First-principles data

PET-OMat-S (machine-learned potential) run on CoNiMn2 in P4/mmm finished: ΔE_mix vs. Pm-3m NiMn and Pm-3m CoMn = -1.287 meV per atom